With HSE06, we obtain for Rb3AgNi2F9 (space group C2/m) a maximum absolute local magnetic moment on Ni (atomic-sphere integration) of 1.72 Bohr magnetons and a maximum absolute local magnetic moment on Ag (atomic-sphere integration) of 0.59 Bohr magnetons.
Calculations on francium fluoride (FrF₂) (space group I4/mmm) with HSE06 yield a maximum absolute local magnetic moment on F (atomic-sphere integration) of 0.48 Bohr magnetons.